Simulation summary

Crystal; Space group; Theory; Result
SmPdGa; Pnma; r2SCAN; "ε_2^inter(3 eV) 9.5; ε_2^inter(5 eV) 7.7"
YCu3Ga4; P4/mmm; r2SCAN; "ε_2^inter(3 eV) 15; ε_2^inter(5 eV) 5.1"
Ni4RhPt4; I4/mmm; r2SCAN; "ε_2^inter(0.5 eV) 136; ε_2^inter(0.75 eV) 66; ε_2^inter(1 eV) 48; ε_2^inter(1.25 eV) 42; ε_2^inter(1.5 eV) 36; ε_2^inter(2 eV) 28"
RuPtGaAl; F-43m; r2SCAN; "ε_2^inter(3 eV) 9.3; ε_2^inter(5 eV) 7.9"
WMo11; Immm; r2SCAN; "ε_2^inter(3 eV) 25; ε_2^inter(5 eV) 22"
Ni5Zn2GaB2; P4/mbm; r2SCAN; "ε_2^inter(3 eV) 7.3; ε_2^inter(5 eV) 8.1"
YMg4Ag; Pmma; r2SCAN; "ε_2^inter(3 eV) 7.6; ε_2^inter(5 eV) 3.0"
Ag5SeF2; Cm; r2SCAN; "ε_2^inter(0.5 eV) 0.00; ε_2^inter(0.75 eV) 0.00; ε_2^inter(1 eV) 0.32; ε_2^inter(1.25 eV) 3.2; ε_2^inter(1.5 eV) 6.9; ε_2^inter(2 eV) 11"
V4C3As; P63/mmc; r2SCAN; "ε_2^inter(0.5 eV) 67; ε_2^inter(0.75 eV) 61; ε_2^inter(1 eV) 64; ε_2^inter(1.25 eV) 54; ε_2^inter(1.5 eV) 33; ε_2^inter(2 eV) 21"
BaZn4Ga2; Cmmm; r2SCAN; "ε_2^inter(0.5 eV) 39; ε_2^inter(0.75 eV) 38; ε_2^inter(1 eV) 33; ε_2^inter(1.25 eV) 25; ε_2^inter(1.5 eV) 25; ε_2^inter(2 eV) 32"
Y4GeTe2S; P2/m; r²SCAN+rVV10; "ε_2^inter(0.5 eV) 14; ε_2^inter(0.75 eV) 8.0; ε_2^inter(1 eV) 4.0; ε_2^inter(1.25 eV) 6.4; ε_2^inter(1.5 eV) 8.0; ε_2^inter(2 eV) 8.2"
Ba2AgZn3Ge4; P-4m2; r2SCAN; "ε_2^inter(3 eV) 15; ε_2^inter(5 eV) 7.2"
Sr2Pd4GaAs3; P-4m2; r2SCAN; "ε_2^inter(3 eV) 4.4; ε_2^inter(5 eV) 6.3"
TaNi4Cu; F-43m; r2SCAN; "ε_2^inter(0.5 eV) 123; ε_2^inter(0.75 eV) 87; ε_2^inter(1 eV) 46; ε_2^inter(1.25 eV) 51; ε_2^inter(1.5 eV) 42; ε_2^inter(2 eV) 21"
Fr2EuAgBr6; Fm-3m; r²SCAN+rVV10; "ε_2^inter(0.5 eV) 4.9; ε_2^inter(0.75 eV) 4.6; ε_2^inter(1 eV) 0.89; ε_2^inter(1.25 eV) 0.45; ε_2^inter(1.5 eV) 0.31; ε_2^inter(2 eV) 0.30"
WRu2Ir; Cmcm; r2SCAN; "ε_2^inter(3 eV) 40; ε_2^inter(5 eV) 14"
LaCu2In5; Immm; r2SCAN; "ε_2^inter(3 eV) 15; ε_2^inter(5 eV) 4.5"
Ca2InSn2; P4/mbm; r2SCAN; "ε_2^inter(0.5 eV) 38; ε_2^inter(0.75 eV) 37; ε_2^inter(1 eV) 34; ε_2^inter(1.25 eV) 31; ε_2^inter(1.5 eV) 21; ε_2^inter(2 eV) 18"
Co8Al; I4/mmm; r2SCAN; "ε_2^inter(0.5 eV) 126; ε_2^inter(0.75 eV) 59; ε_2^inter(1 eV) 38; ε_2^inter(1.25 eV) 25; ε_2^inter(1.5 eV) 24; ε_2^inter(2 eV) 22"
Y6PtAs2S3; C2/m; r2SCAN; "ε_2^inter(3 eV) 5.7; ε_2^inter(5 eV) 7.6"
CaAu2Ga5; Immm; r2SCAN; "ε_2^inter(0.5 eV) 78; ε_2^inter(0.75 eV) 46; ε_2^inter(1 eV) 46; ε_2^inter(1.25 eV) 38; ε_2^inter(1.5 eV) 46; ε_2^inter(2 eV) 30"
Ti5NbGa4; P4/mmm; r2SCAN; "ε_2^inter(0.5 eV) 47; ε_2^inter(0.75 eV) 47; ε_2^inter(1 eV) 40; ε_2^inter(1.25 eV) 40; ε_2^inter(1.5 eV) 32; ε_2^inter(2 eV) 23"
LaAuZnIn; F-43m; r2SCAN; "ε_2^inter(0.5 eV) 22; ε_2^inter(0.75 eV) 30; ε_2^inter(1 eV) 36; ε_2^inter(1.25 eV) 45; ε_2^inter(1.5 eV) 33; ε_2^inter(2 eV) 12"
Mn11Si5; Pm-3m; r2SCAN; "ε_2^inter(0.5 eV) 46; ε_2^inter(0.75 eV) 34; ε_2^inter(1 eV) 31; ε_2^inter(1.25 eV) 22; ε_2^inter(1.5 eV) 19; ε_2^inter(2 eV) 15"